{"compound": "CsRb2PO4", "space_group": "I-42m, #121", "method": "vdW-DF-cx", "unit-cell volume [Å³]": 322.8, "number of atoms in the cell": 16}